Calculated properties

At the PET-OMat-S (machine-learned potential) level, Ga₄Al₂N₃As₃ (space group P4̄m2, tetragonal) shows a lowest zone-center optical phonon frequency (negative if imaginary) of 56.27 1/cm. At the MACE-MPA-0 (machine-learned potential) level, ZnAlNO (space group Pca2₁, orthorhombic) shows a lowest zone-center optical phonon frequency (negative if imaginary) of 117.5 1/cm.